NaFe10Co12Bi2 (space group P4/mmm) was studied in DFT (r2SCAN), where its mean surface energy of the equilibrium shape equals 0.61 J/m², its share of the equilibrium shape on its main form of face equals 80 %, its flatness of the equilibrium shape equals 7.49, its elongation of the equilibrium shape equals 1, its sphericity of the equilibrium shape equals 0.51 and its formation energy of a 5 nm particle equals -0.010 eV per atom.